Computed values

formula	space group	functional	remark	result
CuBS2	P21	r²SCAN with spin–orbit coupling	The undoped crystal's own electrons and holes change the coefficient by 10 μV/K or more up to 10¹⁸ per cm³ at 900 K, and the second set's often at heavier doping and lower temperature too. Those values hang on the gap, and on giving electrons and holes the same relaxation time. r2SCAN usually makes a gap too narrow. HSE06 gives these bands a gap of 1.96 eV	Seebeck coefficient S of the undoped material at 600 K -377 μV/K; Seebeck coefficient S of the undoped material at 900 K -262 μV/K
NiPdSi	P-62m	r²SCAN with spin–orbit coupling	The undoped crystal's own electrons and holes change the coefficient by 10 μV/K or more up to 10²¹ per cm³ at 300 K, up to 10²¹ at 600 K and up to 10²¹ at 900 K, and the second set's often at heavier doping and lower temperature too. Those values hang on the overlap, and on giving electrons and holes the same relaxation time	Seebeck coefficient S of the undoped material at room temperature 10 μV/K; Seebeck coefficient S of the undoped material at 600 K 18 μV/K; Seebeck coefficient S of the undoped material at 900 K 23 μV/K
NaGe$_3$P$_3$	Pmc2$_1$	HSE06 with spin–orbit coupling	-	Seebeck coefficient S of the undoped material at 900 K -433 μV/K
CuGaSeS	I2$_1$2$_1$2$_1$	HSE06 with spin–orbit coupling	-	intrinsic Seebeck coefficient along the a axis at 900 K -622 μV/K; thermoelectric power of the undoped crystal parallel to the b axis at 900 K -613 μV/K; intrinsic c-axis thermopower at 900 K -625 μV/K
SnHgAg₂Te₃S	#8	HSE06 with spin–orbit coupling	-	Seebeck coefficient S of the undoped material at room temperature -402 μV/K; Seebeck coefficient S of the undoped material at 600 K -242 μV/K; Seebeck coefficient S of the undoped material at 900 K -182 μV/K
BaAuScSe3	P21/m	r²SCAN with spin–orbit coupling	The undoped crystal's own electrons and holes change the coefficient by 10 μV/K or more up to 10¹⁹ per cm³ at 600 K and up to 10²⁰ at 900 K, and the second set's often at heavier doping and lower temperature too. Those values, of which some even have their sign reversed, hang on the gap, and on giving electrons and holes the same relaxation time. r2SCAN usually makes a gap too narrow. HSE06 gives these bands a gap of 0.87 eV	Seebeck coefficient along the most conductive principal axis at room temperature without doping 130 μV/K; Seebeck coefficient along the most conductive principal axis at 600 K without doping 67 μV/K; Seebeck coefficient along the most conductive principal axis at 900 K without doping 41 μV/K; intrinsic S at room temperature along the principal axis with the second-largest σ -510 μV/K; intrinsic S at T = 600 K along the principal axis with the second-largest σ -338 μV/K; intrinsic S at T = 900 K along the principal axis with the second-largest σ -284 μV/K
Bi2In2Se5	P-3m1	HSE06 with spin–orbit coupling	-	intrinsic Seebeck coefficient along the a axis at room temperature 12 μV/K; intrinsic Seebeck coefficient along the a axis at 600 K 18 μV/K; intrinsic Seebeck coefficient along the a axis at 900 K 17 μV/K; intrinsic c-axis thermopower at 600 K -14 μV/K; intrinsic c-axis thermopower at 900 K -34 μV/K
BaMg2Pb2	P4/nmm	r²SCAN with spin–orbit coupling	The undoped crystal's own electrons and holes change the coefficient by 10 μV/K or more up to 10²¹ per cm³ at 300 K, up to 10²¹ at 600 K and up to 10²¹ at 900 K, and the second set's often at heavier doping and lower temperature too. Those values, of which some even have their sign reversed, hang on the overlap, and on giving electrons and holes the same relaxation time. r2SCAN can close a real gap. HSE06 gives these bands no gap	Seebeck coefficient S of the undoped material at room temperature -20 μV/K; Seebeck coefficient S of the undoped material at 600 K -36 μV/K; Seebeck coefficient S of the undoped material at 900 K -43 μV/K
BaCaMgTe$_3$	Cmcm	r²SCAN with spin–orbit coupling	-	intrinsic Seebeck coefficient along the a axis at 900 K -533 μV/K; thermoelectric power of the undoped crystal parallel to the b axis at 900 K -448 μV/K
Nb$_2$FePdSn$_2$	I-42d	HSE06 with spin–orbit coupling	-	Seebeck coefficient S of the undoped material at 600 K -114 μV/K; Seebeck coefficient S of the undoped material at 900 K -86 μV/K
Sb$_2$Se$_3$	Fdd2	HSE06 with spin–orbit coupling	-	intrinsic c-axis thermopower at room temperature 76 μV/K; intrinsic c-axis thermopower at 600 K 105 μV/K; intrinsic c-axis thermopower at 900 K 100 μV/K
orthorhombic TiNiSi	-	HSE06 with spin–orbit coupling	-	intrinsic Seebeck coefficient along the a axis at room temperature 13 μV/K; intrinsic Seebeck coefficient along the a axis at 600 K 19 μV/K; intrinsic Seebeck coefficient along the a axis at 900 K 5 μV/K; thermoelectric power of the undoped crystal parallel to the b axis at room temperature -18 μV/K; thermoelectric power of the undoped crystal parallel to the b axis at 600 K -21 μV/K; thermoelectric power of the undoped crystal parallel to the b axis at 900 K -14 μV/K
GaAl2As3	Cc	HSE06 with spin–orbit coupling	-	Seebeck coefficient S of the undoped material at 900 K -252 μV/K
Cs$_3$Bi	Fm-3m	r²SCAN with spin–orbit coupling	The undoped crystal's own electrons and holes change the coefficient by 10 μV/K or more up to 10¹⁸ per cm³ at 600 K and up to 10¹⁹ at 900 K, and the second set's often at heavier doping and lower temperature too. Those values, of which some even have their sign reversed, hang on the gap, and on giving electrons and holes the same relaxation time. r2SCAN usually makes a gap too narrow. HSE06 gives these bands a gap of 0.54 eV	Seebeck coefficient S of the undoped material at 600 K -309 μV/K; Seebeck coefficient S of the undoped material at 900 K -236 μV/K
Cu$_3$PSe$_3$S	Cm	HSE06 with spin–orbit coupling	-	Seebeck coefficient along the most conductive principal axis at 600 K without doping 408 μV/K; Seebeck coefficient along the most conductive principal axis at 900 K without doping 215 μV/K; intrinsic S at T = 600 K along the principal axis with the second-largest σ -534 μV/K; intrinsic S at T = 900 K along the principal axis with the second-largest σ -304 μV/K; undoped Seebeck coefficient along the third-best conducting direction at 600 K -208 μV/K; undoped Seebeck coefficient along the third-best conducting direction at 900 K 31 μV/K
K$_3$Ag$_3$As$_2$	R-3m	r²SCAN with spin–orbit coupling	-	intrinsic Seebeck coefficient along the a axis at 600 K -717 μV/K; intrinsic Seebeck coefficient along the a axis at 900 K -563 μV/K; intrinsic c-axis thermopower at 900 K 101 μV/K
Sr$_2$VN$_3$	Cmce	r²SCAN with spin–orbit coupling	-	Seebeck coefficient S of the undoped material at 900 K -232 μV/K
CdAl$_4$Sb$_4$S	R3m	r²SCAN with spin–orbit coupling	The undoped crystal's own electrons and holes change the coefficient by 10 μV/K or more up to 10¹⁸ per cm³ at 900 K, and the second set's often at heavier doping and lower temperature too. Those values hang on the gap, and on giving electrons and holes the same relaxation time. r2SCAN usually makes a gap too narrow. HSE06 gives these bands a gap of 1.14 eV	intrinsic Seebeck coefficient along the a axis at 600 K 34 μV/K; intrinsic c-axis thermopower at 600 K -810 μV/K; intrinsic c-axis thermopower at 900 K -562 μV/K
KCu$_3$Se$_2$	C2/m	r²SCAN with spin–orbit coupling	The undoped crystal's own electrons and holes change the coefficient by 10 μV/K or more up to 10¹⁹ per cm³ at 600 K and up to 10²⁰ at 900 K, and the second set's often at heavier doping and lower temperature too. Those values, of which some even have their sign reversed, hang on the gap, and on giving electrons and holes the same relaxation time. r2SCAN usually makes a gap too narrow. HSE06 gives these bands a gap of 1.02 eV	Seebeck coefficient along the most conductive principal axis at room temperature without doping 111 μV/K; Seebeck coefficient along the most conductive principal axis at 600 K without doping 111 μV/K; Seebeck coefficient along the most conductive principal axis at 900 K without doping -289 μV/K; intrinsic S at room temperature along the principal axis with the second-largest σ -660 μV/K; intrinsic S at T = 600 K along the principal axis with the second-largest σ -373 μV/K; intrinsic S at T = 900 K along the principal axis with the second-largest σ 118 μV/K
Bi2Cu2O2TeS	P4mm	HSE06 with spin–orbit coupling	-	intrinsic Seebeck coefficient along the a axis at room temperature 62 μV/K; intrinsic Seebeck coefficient along the a axis at 600 K 38 μV/K; intrinsic Seebeck coefficient along the a axis at 900 K 23 μV/K; intrinsic c-axis thermopower at room temperature -476 μV/K; intrinsic c-axis thermopower at 600 K -187 μV/K; intrinsic c-axis thermopower at 900 K -172 μV/K
Se2S	C2	r²SCAN with spin–orbit coupling	-	Seebeck coefficient S of the undoped material at 900 K 116 μV/K
Ag$_2$HgGeTe$_2$Se$_2$	Fmm2	r²SCAN with spin–orbit coupling	The undoped crystal's own electrons and holes change the coefficient by 10 μV/K or more up to 10¹⁹ per cm³ at 300 K, up to 10²⁰ at 600 K and up to 10²⁰ at 900 K, and the second set's often at heavier doping and lower temperature too. Those values, of which some even have their sign reversed, hang on the overlap, and on giving electrons and holes the same relaxation time. r2SCAN can close a real gap. HSE06 gives these bands a gap of 0.20 eV	intrinsic c-axis thermopower at room temperature -80 μV/K; intrinsic c-axis thermopower at 600 K -86 μV/K; intrinsic c-axis thermopower at 900 K -94 μV/K
Ga$_2$Te$_2$Se	Cc	HSE06 with spin–orbit coupling	-	Seebeck coefficient along the most conductive principal axis at 900 K without doping -600 μV/K; intrinsic S at T = 900 K along the principal axis with the second-largest σ -307 μV/K; undoped Seebeck coefficient along the third-best conducting direction at 900 K 251 μV/K
YZn$_3$N$_3$	P6$_3$/mmc	r²SCAN with spin–orbit coupling	The undoped crystal's own electrons and holes change the coefficient by 10 μV/K or more up to 10¹⁸ per cm³ at 900 K, and the second set's often at heavier doping and lower temperature too. Those values hang on the gap, and on giving electrons and holes the same relaxation time. r2SCAN usually makes a gap too narrow. HSE06 gives these bands a gap of 1.84 eV	Seebeck coefficient S of the undoped material at 600 K -530 μV/K; Seebeck coefficient S of the undoped material at 900 K -345 μV/K
CoAs2	P21/c	r²SCAN with spin–orbit coupling	The undoped crystal's own electrons and holes change the coefficient by 10 μV/K or more up to 10¹⁸ per cm³ at 300 K, up to 10²⁰ at 600 K and up to 10²⁰ at 900 K, and the second set's often at heavier doping and lower temperature too. Those values, of which some even have their sign reversed, hang on the gap, and on giving electrons and holes the same relaxation time. r2SCAN usually makes a gap too narrow. HSE06 gives these bands a gap of 0.28 eV	undoped Seebeck coefficient along the third-best conducting direction at room temperature 288 μV/K; undoped Seebeck coefficient along the third-best conducting direction at 600 K 134 μV/K; undoped Seebeck coefficient along the third-best conducting direction at 900 K 77 μV/K
BaCuScS$_3$	Cmcm	r²SCAN with spin–orbit coupling	The undoped crystal's own electrons and holes change the coefficient by 10 μV/K or more up to 10¹⁸ per cm³ at 900 K, and the second set's often at heavier doping and lower temperature too. Those values hang on the gap, and on giving electrons and holes the same relaxation time. r2SCAN usually makes a gap too narrow. HSE06 gives these bands a gap of 1.76 eV	Seebeck coefficient S of the undoped material at 600 K -155 μV/K; Seebeck coefficient S of the undoped material at 900 K -160 μV/K
ZnO	P3m1	r²SCAN with spin–orbit coupling	The undoped crystal's own electrons and holes change the coefficient by 10 μV/K or more up to 10¹⁸ per cm³ at 900 K, and the second set's often at heavier doping and lower temperature too. Those values hang on the gap, and on giving electrons and holes the same relaxation time. r2SCAN usually makes a gap too narrow. HSE06 gives these bands a gap of 2.44 eV	Seebeck coefficient S of the undoped material at 900 K -524 μV/K
Si$_2$Te$_3$S	Cm	HSE06 with spin–orbit coupling	-	Seebeck coefficient S of the undoped material at 900 K -446 μV/K
Cd$_5$OS$_4$	I-4m2	r²SCAN with spin–orbit coupling	The undoped crystal's own electrons and holes change the coefficient by 10 μV/K or more up to 10¹⁸ per cm³ at 900 K, and the second set's often at heavier doping and lower temperature too. Those values hang on the gap, and on giving electrons and holes the same relaxation time. r2SCAN usually makes a gap too narrow	Seebeck coefficient S of the undoped material at 900 K -517 μV/K
CaYCuSe$_3$	Cmcm	r²SCAN with spin–orbit coupling	-	intrinsic Seebeck coefficient along the a axis at 600 K -561 μV/K; intrinsic Seebeck coefficient along the a axis at 900 K -399 μV/K; thermoelectric power of the undoped crystal parallel to the b axis at 600 K -310 μV/K; thermoelectric power of the undoped crystal parallel to the b axis at 900 K -254 μV/K; intrinsic c-axis thermopower at 600 K 341 μV/K; intrinsic c-axis thermopower at 900 K 167 μV/K
CdSiAsP	I212121	HSE06 with spin–orbit coupling	-	Seebeck coefficient S of the undoped material at 900 K -325 μV/K
Ru4Al3B2	P4/mmm	r²SCAN with spin–orbit coupling	The undoped crystal's own electrons and holes change the coefficient by 10 μV/K or more up to 10²¹ per cm³ at 300 K, up to 10²¹ at 600 K and up to 10²¹ at 900 K, and the second set's often at heavier doping and lower temperature too. Those values hang on the overlap, and on giving electrons and holes the same relaxation time. r2SCAN can close a real gap. HSE06 gives these bands no gap	intrinsic Seebeck coefficient along the a axis at room temperature -3 μV/K; intrinsic Seebeck coefficient along the a axis at 600 K 4 μV/K; intrinsic Seebeck coefficient along the a axis at 900 K 10 μV/K; intrinsic c-axis thermopower at room temperature 3 μV/K; intrinsic c-axis thermopower at 600 K 3 μV/K; intrinsic c-axis thermopower at 900 K 4 μV/K